Task: estimate the r²SCAN result for CrSiP2N6 [Cm] (remark: the magnetic order is undecided).
Answer: total spin moment 2.0 μB/formula unit

Task: estimate the r²SCAN result for YIrGa2 intermetallic [Cmcm, #63].
Answer: net moment per formula unit 0.00 μB

Task: estimate the r²SCAN+U result for MnScO3 [R3].
Answer: magnetic moment per formula unit 4.0 μB

Task: estimate the r²SCAN result for the barium ruthenium oxide BaRuO4 [P2_1/c, #14].
Answer: magnetic moment 0.00 μB/formula unit